Simulation summary

compound; symmetry; functional; remark; total magnetic moment [μB/formula unit]
PbTiGeO₆; P2₁/c, No. 14; r2SCAN+rVV10; -; 0.00
Hf2Ti2CrN4; Cm; DFT (r2SCAN); another spin order may be lower; 1.27
MoRuGe4; Cm; hybrid DFT (HSE06); -; 0.00
In3Cr2NiO6; C2/m; hybrid DFT (HSE06); not the ground state; 7.43
LaAcSeS2; Pnma; r2SCAN+D4; -; 0.00
Y5AlTiSi5O21; P1; PBE0; -; 0.00
IrO₃; Im-3, No. 204; DFT (r2SCAN); -; 1.62
Na2CrReO6; P21/c; r2SCAN+U; -; 0.00
Sr3Pd4P4; Pmmm; DFT (r2SCAN); -; 0.00
K₃Mn₂O₈; R-3m, No. 166; r2SCAN+U; the magnetic order is undecided; 1.00
Ca₃Ni₇Si₂; R-3m, No. 166; DFT (r2SCAN); -; 0.00
NpAl3; Pm-3m; hybrid DFT (HSE06); not the ground state; 3.55